DFT results

TlBa2SbO6 (P-3m1) was studied in r2SCAN meta-GGA, where its volume equals 15 Å³/atom.

RbCaI3 (Pm-3m) was studied in r2SCAN meta-GGA, where its theoretical density equals 3.61 g/cm^3, its decomposition energy (negative if stable) equals 57 meV atom⁻¹ and its cohesive energy per atom equals 3.09 eV per atom.

Within MACE-MPA-0 (machine-learned potential), HfZr2CN2 (I4mm) is found to have a C44 of 146.0 GPa, a Hill-averaged Poisson ratio of 0.239, a longitudinal sound speed in the polycrystalline material of 7.284 km s⁻¹, a transverse acoustic velocity v_T in polycrystalline form of 4.265 km s⁻¹ and a Debye temperature from elastic wave velocities of 611.0 K.

CrNbO2 (P-6m2) was studied in r2SCAN meta-GGA, where its net magnetization equals 0.0 Bohr magnetons per atom.

Within DFT (PBE), an InScN2(010) slab (Pna2_1) (10.6 Å thick layer) (remark: doubtful: it includes the strain energy of another functional's geometry) is found to have a surface energy of 1.4 J m-2.

YScLa2O6 (P-3m1) was studied in SevenNet-0 (machine-learned potential), where its softest optical mode frequency at q = 0 (negative if unstable) equals -171.9 1/cm.

Within r2SCAN meta-GGA, LiFeF4 (P-1) is found to have a computed minimum direct energy gap of 2.76 eV.

Within HSE06 with spin-orbit coupling, Tl3VS4 (I-43m) is found to have a computed band gap of 2.6 eV. In experiments on Tl3VS4 (I-43m), the band gap is 1.76 eV (cubic, photoconductivity).

WMoGe2Si2 (P4mm) was studied in DFT (PBEsol), where its bulk modulus K equals 205 GPa.

Within r2SCAN meta-GGA, Hg6Ge3Se11 (P1) (without spin polarization) is found to have a volume of 29 Å³/atom.

Within r2SCAN meta-GGA, AgNbO3 (Pmc2_1) (remark: without LO-TO splitting) is found to have a highest-frequency Γ mode without LO–TO splitting of 856 1/cm.

Within DFT (PBE), a Co2Cu(110) slab (I4/mmm) (5.4 Å thick layer) is found to have a surface energy of 2.1 J m-2.

Within r2SCAN meta-GGA, LaPtSb (F-43m) (without spin polarization) is found to have a computed minimum direct energy gap of 0.31 eV.

NbMo (Pm-3m) was studied in DFT (PBEsol) (remark: doubtful), where its intrinsic resistivity at 300 K equals 4 μΩ-cm.

NbVS4 (Pm) was studied in r²SCAN+rVV10, where its computed band gap equals 0.4 eV.

antifluorite K2Se (Fm-3m) (at 4 GPa) was studied in PET-OMAD-S+D3(BJ) (machine-learned potential), where its average lattice thermal conductivity at room temperature equals 5.043 W/(m·K) and its direction-averaged lattice contribution to the thermal conductivity at room temperature with every element isotopically pure equals 5.115 W/(m·K).